Simulation summary

GaAgGeO4 in I-4, (100) slab, terminated by O over O and AgGaGe by r2SCAN meta-GGA -> computed surface gap 1.12 eV
Nb6Mg3O11 in P-3m1, (0001) slab, terminated by a half layer of Mg over Mg and 3 O by r2SCAN meta-GGA -> computed surface gap 0.00 eV
PdAgF6 in P-1, (001) slab, terminated by a half layer of Ag over 3 F by r2SCAN meta-GGA -> computed surface gap 0.61 eV
NbCuK2S4 in Fddd, (011) slab, terminated by K over S by r2SCAN+rVV10 -> computed surface gap 2.20 eV